{"compound": "RbOCN", "space_group": "Cm", "method": "r²SCAN+rVV10", "total spin moment [μB/formula unit]": 0.00}
{"compound": "PtBe", "space_group": "Cmcm", "method": "DFT-PBE", "total magnetic moment [μB per formula unit]": 0.00}
{"compound": "Cs10AgBiCu4Nb4Te20", "space_group": "C2", "method": "DFT-r2SCAN", "total magnetic moment [μB per formula unit]": 0.00}
{"compound": "FeNiF6", "space_group": "R-3", "method": "DFT-HSE06", "remark": "doubtful: the cells may be in different spin or electronic states, so their differences needn't come from the stated change; other calculations of this phase find no net moment", "net magnetic moment [μB/formula unit]": 6.0}
{"compound": "NiFe", "space_group": "Pmma", "method": "vdW-DF2", "net moment [μB/formula unit]": 3.26}
{"compound": "Fe4Co3Ni", "space_group": "P4/mmm", "method": "DFT-PBE", "magnetic moment per formula unit [μB]": 17.26}
{"compound": "Cd2SnSiAs4", "space_group": "I-4", "method": "DFT-HSE06", "magnetic moment [μB per formula unit]": 0.00}
{"compound": "Tl2LaF5", "space_group": "C2/c", "method": "DFT-PBE", "net magnetic moment [μB/formula unit]": 0.00}
{"compound": "Hf6CoSi3", "space_group": "Immm", "method": "DFT-r2SCAN", "net moment [μB/formula unit]": 0.00}
{"compound": "Sc6AgTe2", "space_group": "P-62m", "method": "DFT-r2SCAN", "magnetic moment [μB/formula unit]": 0.51}
{"compound": "LuAgSn", "space_group": "P-62m", "method": "DFT-r2SCAN", "net moment [μB/formula unit]": 0.00}
{"compound": "CrMoO3", "space_group": "R-3c", "method": "PBEsol+SOC", "remark": "another spin order may be lower", "magnetic moment per formula unit [μB]": 3.87}
{"compound": "Ti4N5", "space_group": "I4/m", "method": "DFT-r2SCAN", "net magnetic moment [μB per formula unit]": 0.00}
{"compound": "Li2NpHfO6", "space_group": "P21/c", "method": "DFT-r2SCAN", "total magnetic moment [μB per formula unit]": 0.00}
{"compound": "MnRhBi", "space_group": "F-43m", "method": "DFT-r2SCAN", "magnetic moment [μB/formula unit]": 0.00}
{"compound": "V7Ni", "space_group": "Im-3m", "method": "DFT-r2SCAN", "net moment per formula unit [μB]": 0.00}
{"compound": "Ru3PtNi2", "space_group": "P3m1", "method": "WC", "remark": "another spin order may be lower", "net magnetic moment [μB per formula unit]": 1.05}
{"compound": "LuMg3", "space_group": "I-43m", "method": "DFT-r2SCAN", "magnetic moment [μB/formula unit]": 0.00}
{"compound": "EuZn2P2", "space_group": "P-3m1", "method": "vdW-DF2", "total spin moment per formula unit [μB]": 6.95}
{"compound": "Ba2CoMnO5", "space_group": "Ima2", "method": "PBE+U", "magnetic moment per formula unit [μB]": 0.00}
{"compound": "Fe3RhN", "space_group": "Pm-3m", "method": "DFT-PBE", "remark": "doubtful: the result may owe much to the strain of another method's geometry", "net moment [μB/formula unit]": 7.16}
{"compound": "diselenium pentoxide", "space_group": "P21/c", "method": "r²SCAN+D4", "net magnetic moment [μB per formula unit]": 0.00}
{"compound": "Dy2MnTcO6", "space_group": "P21/c", "method": "r²SCAN+U", "remark": "4f moments left out", "total magnetic moment [μB per formula unit]": 2.0}
{"compound": "HfMoGe", "space_group": "Pnma", "method": "DFT-r2SCAN", "net moment per formula unit [μB]": 0.00}
{"compound": "Fe3In2O6", "space_group": "P-1", "method": "r²SCAN+U", "total magnetic moment [μB per formula unit]": 0.00}
{"compound": "TaMoCo5Pt", "space_group": "C2", "method": "DFT-r2SCAN", "remark": "another spin order may be lower", "magnetic moment per formula unit [μB]": 3.91}
{"compound": "YPt5Al2", "space_group": "I4/mmm", "method": "DFT-r2SCAN", "magnetic moment [μB/formula unit]": 0.00}
{"compound": "Pd2VSn", "space_group": "I4/mmm", "method": "DFT-r2SCAN", "net moment [μB/formula unit]": 0.00}
{"compound": "Ti4In2CN", "space_group": "P-3m1", "method": "DFT-r2SCAN", "magnetic moment per formula unit [μB]": 0.00}
{"compound": "TiSiCSn", "space_group": "P3m1", "method": "DFT-PBE", "magnetic moment per formula unit [μB]": 0.26}
{"compound": "Cr2Fe5Pd3", "space_group": "P2/m", "method": "DFT-r2SCAN", "remark": "another spin order may be lower", "total spin moment [μB/formula unit]": 20.89}
{"compound": "In2(CN2)3", "space_group": "P321", "method": "r²SCAN+rVV10", "magnetic moment [μB per formula unit]": 0.00}